{"compound": "tetragonal Ru2Si3", "space_group": "P-4c2", "method": "PET-MAD-S 1.6 (machine-learned potential)", "conventional cell volume (Z = 4) [Å³]": 275.8, "volume per atom [Å³]": 13.79}
{"compound": "AgCa2", "space_group": "Pnma, #62", "method": "r2SCAN meta-GGA", "cell volume [Å³]": 399.3, "number of formula units Z": 4}